DFT results

CdSb2 (space group I4122), at 600 K by r²SCAN+rVV10 → grain-interior phonon thermal conductivity parallel to a at 100 nm grain size 0.49 W/(m K), lattice thermal conductivity κ_L of an individual 100 nm crystallite along the b axis 0.49 W/(m K), lattice thermal conductivity κ_L of an individual 100 nm crystallite along the c axis 1.0 W/(m K)
Cu2HgSiSe2S2 (space group C2, monoclinic), 300 K by DFT (r2SCAN) → lattice thermal conductivity 1.3 W/(m K), monoisotopic lattice thermal conductivity 1.4 W/(m K), lattice contribution to the thermal conductivity with 100 nm grains 0.84 W/(m K), lattice thermal diffusivity α_L 0.74 mm²/s, C_V per unit volume 1.82 MJ/(m³ K), heat-capacity-weighted relative anharmonic linewidth (% of phonon frequency) 4.2
TaMoS4 (space group Cmm2, orthorhombic) by r²SCAN+rVV10 → mean Bader effective charge Q_B of Ta 1.89 e, mean Bader effective charge Q_B of Mo 1.30 e, mean Bader effective charge Q_B of S -0.80 e
Ta3TiRh4 (space group I4/mmm) by DFT (r2SCAN) → lowest zone-center optical phonon frequency (negative if imaginary) 73.94 cm-1
ordered Hf0.875Ti0.125O2 (space group P1, triclinic) by DFT (r2SCAN) → hole effective mass m_h* at 6° from the (001) normal 1.2 m0, hole mass m_h at 28° off the b-axis 2.9 m0, effective mass of holes at 29° to the a-axis 6.3 m0
Mg3CdO4 (space group Pmmm), +1.5% uniaxial strain along [100], other dimensions held by vdW-DF3-opt1 → computed bandgap energy 1.74 eV
ordered InP0.2Sb0.8 (space group I-4, tetragonal), at a pressure of 3 GPa by CAM-B3LYP → computed bandgap energy 2.80 eV
HfCrP (space group P-62m, hexagonal), (10-10) surface plane, 22.7 Å thick film by DFT (r2SCAN) → computed bandgap energy 0.00 eV
amorphous Sb23Te77 by r²SCAN with HSE06's shift (remark: a learned potential made the glass; this method failed a lab check: Tauc gap, between like materials) → computed Tauc gap 0.393 eV
Ba2Ag3Sn (space group Fmmm) by DFT (r2SCAN) → minimum Ag–Ag interatomic distance 2.78 angstrom, distance between the nearest silver and tin atoms 2.78 angstrom, distance between the nearest barium and silver atoms 3.58 angstrom
AgMg2WO6 (space group P21/c) by hybrid DFT (HSE06) → highest Ag on-site moment magnitude within atom-centered spheres 0.46 μB, highest O on-site moment magnitude within atom-centered spheres 0.12 μB
Ni2AuIn2 (space group P4/mbm, tetragonal) by DFT (PBEsol) → E_form -0.14 eV per atom
wurtzite AlN, Li_Al-Li_Al complex by hybrid DFT (HSE06) (remark: Li_Al–Li_Al can rearrange into a lower defect) → defect magnetic moment μ in the q = -2 state 2 μB, defect magnetic moment μ in the q = -3 state 1 μB
BaSiF6(10-10) [R-3m]/ScTaO4(010) [P2/c] interface by r²SCAN+rVV10 with HSE06 band edges → VBM of BaSiF6 relative to ScTaO4 -2.61 eV, CBM of BaSiF6 relative to ScTaO4 1.91 eV
CaPuTe2 (space group P-3m1) by r²SCAN+rVV10 → Ca-3d N(E_F) per eV per Ca atom 0.042, Pu-6d N(E_F) per eV per Pu atom 0.28, Pu-5f N(E_F) per eV per Pu atom 0.86, Te-5s N(E_F) per eV per Te atom 0.001, Te-5p N(E_F) per eV per Te atom 0.036
NaY3FeOs3O14 (space group R-3m, rhombohedral) by r²SCAN+U → maximum local magnetic moment 3.95 μB, saturation magnetisation μ_0M_s 0.00 T, FM stabilisation energy against the most favourable competing order -191 meV per magnetic atom
Hg3O2Cl2 (space group P21/c, monoclinic) by HSE06 + spin-orbit coupling → 900 K thermoelectric power (TEP) without doping -598 μV K⁻¹
PdNiCl6 (space group R-3, rhombohedral) by DFT (r2SCAN) (remark: not the ground state) → V/N 20.5 A^3/atom
CaPtF6 (space group R-3, rhombohedral), gap: HSE06, wavelength: 589, thickness: 500 by DFT (r2SCAN) → computed E_P at the smallest direct gap 0.00 eV
Tl2Se3 (space group C2/c, monoclinic) by r²SCAN+rVV10 (remark: has imaginary modes; without LO-TO splitting) → highest optical phonon frequency at Γ 245 cm-1
monoclinic ZrO2 (space group P21/c), Cl on O's site next to La on Zr's site by PBE0 → transition level ε(4+/2+) measured from the VBM 0.89 eV, transition level ε(2+/0) measured from the VBM 1.09 eV, transition level ε(0/1−) measured from the VBM 5.31 eV
CsNb4Br11 (space group Pmma), O on Br's site, site 4j at 0.09 0.5 0.22, in the growth that favours it most by r²SCAN+rVV10 with HSE06 band edges → ΔH_f (E_F = E_VBM + E_g/2) 1.06 eV
Sc2GaF9 (space group P-3m1, trigonal), electron transport by HSE06 + spin-orbit coupling (remark: The electrons are so heavy that they may hop rather than move in bands, which the calculation assumes) → 300 K Seebeck coefficient when doped to 1e+18 carriers per cubic centimeter -846 μV K⁻¹, 300 K Seebeck coefficient when doped to 1e+19 carriers per cubic centimeter -648 μV K⁻¹, 300 K Seebeck coefficient when doped to 1e+20 carriers per cubic centimeter -450 μV K⁻¹, 300 K Seebeck coefficient when doped to 1e+21 carriers per cubic centimeter -254 μV K⁻¹
MgZr3Ru2 (space group P4/mmm, tetragonal) by DFT (r2SCAN) → B_0 125 GPa